{"formula": "SbSI", "sg": "P3m1", "xc": "HSE06+D3", "cell volume [Å³]": 94.14, "number of atoms in the cell": 3}
{"formula": "Sr2AuAl", "sg": "R3m", "xc": "DFT (LDA)", "conventional cell volume (hexagonal axes, 12 atoms) [Å³]": 394.8}
{"formula": "HfZrSi2O8", "sg": "Immm", "xc": "DFT-r2SCAN", "cell volume [Å³]": 244.6, "number of formula units Z": 2}
{"formula": "Sc₅AgSe₆S₂", "sg": "R3m", "xc": "DFT-r2SCAN", "cell volume V (hexagonal axes) [Å³]": 1028, "number of atoms in the cell": 42}
{"formula": "alpha-NiS", "sg": "P63/mmc", "xc": "RPBE", "volume of the unit cell [Å³]": 55.37, "number of atoms in the cell": 4}
{"formula": "ZrCl₄", "sg": "P2/c", "xc": "PBE+D3(BJ)", "unit cell volume [Å³]": 272.4, "number of atoms in the cell": 10}
{"formula": "Li2(BF4)(BH4)", "sg": "P-4", "xc": "DFT-r2SCAN", "conventional cell volume (12 atoms) [Å³]": 128.4}
{"formula": "HfNi₄Cd", "sg": "F4̄3m", "xc": "SevenNet-l3i5 (machine-learned potential)", "unit-cell volume (Z = 4) [Å³]": 321.2}
{"formula": "Hf₂ZrSnO₈", "sg": "Pmm2", "xc": "DFT-r2SCAN", "conventional cell volume [Å³]": 135.1, "number of formula units Z": 1}
{"formula": "Zr3CN2", "sg": "P-6m2", "xc": "PET-OMat-S (machine-learned potential)", "cell volume V [Å³]": 149.7, "number of formula units Z": 2}
{"formula": "rock-salt PuAs", "xc": "SevenNet-0 (machine-learned potential)", "volume of the unit cell (Z = 4) [Å³]": 200.1, "volume per atom [Å³]": 25.02}
{"formula": "alpha2-Ti₃Ga", "xc": "optB88-vdW", "volume of the conventional unit cell [Å³]": 128.8, "number of atoms in the cell": 8}
{"formula": "Y3AlO6", "sg": "Cmc21", "xc": "DFT-HSE06", "conventional cell volume (40 atoms) [Å³]": 519.6}
{"formula": "PdAuSn₈", "sg": "C222", "xc": "DFT (LDA)", "cell volume V (Z = 2) [Å³]": 479.1, "volume per atom [Å³]": 23.95}
{"formula": "body-centered cubic Mo", "xc": "AM05", "cell volume V [Å³]": 30.69, "number of atoms in the cell": 2}
{"formula": "Sc₂GeO₅", "sg": "C2/c", "xc": "r2SCAN+rVV10", "volume of the unit cell [Å³]": 789.8, "number of atoms in the cell": 64, "volume per atom [Å³]": 12.34}
{"formula": "MnSTe", "sg": "F4̄3m", "xc": "PET-OMat-S (machine-learned potential)", "volume of the conventional unit cell [Å³]": 929.5, "number of formula units Z": 16}
{"formula": "In₂ScAlO₆", "sg": "C2/m", "xc": "DFT-PBEsol", "conventional cell volume (Z = 2) [Å³]": 219.9, "volume per atom [Å³]": 11.00}
{"formula": "LaAlS₃", "sg": "R3̄c", "xc": "DFT-PBEsol", "volume of the unit cell (hexagonal axes) [Å³]": 598.4, "number of atoms in the cell": 30, "volume per atom [Å³]": 19.95}
{"formula": "Cd₂Se₃S", "sg": "P2₁", "xc": "r2SCAN+rVV10", "cell volume [Å³]": 282.5, "number of formula units Z": 2}
{"formula": "RuO₄", "sg": "C2/c", "xc": "rev-vdW-DF2", "volume of the conventional unit cell [Å³]": 306.0, "number of atoms in the cell": 20}
{"formula": "ordered W₀.₅Mo₀.₅N", "sg": "P3̄m1", "xc": "PET-OMAD-S (machine-learned potential)", "cell volume [Å³]": 39.54, "number of atoms in the cell": 4, "volume per atom [Å³]": 9.884}
{"formula": "RbN₃", "sg": "P4/mmm", "xc": "DFT-PBEsol", "unit cell volume (4 atoms) [Å³]": 76.77}
{"formula": "Sr₃ZnTaNbO₉", "sg": "P3m1", "xc": "DFT-PBEsol", "cell volume [Å³]": 192.8, "number of formula units Z": 1}
{"formula": "Ba₂Li₆In", "sg": "P3̄m1", "xc": "DFT-PBEsol", "volume of the conventional unit cell [Å³]": 250.0, "number of formula units Z": 1}
{"formula": "Tl₂Ni(CN)₄", "sg": "P2₁/c", "xc": "DFT-r2SCAN", "conventional cell volume (22 atoms) [Å³]": 400.6}
{"formula": "CsIrTe₂", "sg": "P3̄m1", "xc": "SevenNet-l3i5 (machine-learned potential)", "unit-cell volume (Z = 1) [Å³]": 128.6}
{"formula": "ordered Ta₀.₆Nb₀.₄C", "sg": "Cm", "xc": "DFT-PBEsol", "volume of the conventional unit cell [Å³]": 226.7, "number of atoms in the cell": 20}
{"formula": "Sc4C2Ge", "sg": "R3m", "xc": "DFT (LDA)", "unit cell volume (hexagonal axes) [Å³]": 372.5, "number of atoms in the cell": 21}
{"formula": "Ba2Ag3InSn4", "sg": "P-4m2", "xc": "DFT-r2SCAN", "cell volume [Å³]": 279.9, "number of atoms in the cell": 10, "volume per atom [Å³]": 27.99}
{"formula": "RhAl₃", "sg": "P6₃/mmc", "xc": "rSCAN", "conventional cell volume (8 atoms) [Å³]": 121.1}
{"formula": "InSiS₃", "sg": "P3̄1m", "xc": "DFT-r2SCAN", "cell volume V [Å³]": 229.8, "number of formula units Z": 2}